Calculated properties

crystal	space group	theory	result
PdAg8	I4/mmm	EAM (force field)	conventional cell volume (18 atoms) 302.1 Å³
face-centered cubic palladium	-	PBE	unit cell volume 61.30 Å³; number of atoms in the cell 4; volume per atom 15.32 Å³
CdCl2-type CdBr2	R-3m	HSE06+D3	unit cell volume (hexagonal axes) 255.6 Å³; number of atoms in the cell 9; volume per atom 28.40 Å³
monoclinic LaAgSe2	P2/m	PBEsol	volume of the conventional unit cell 220.1 Å³; number of atoms in the cell 8; volume per atom 27.51 Å³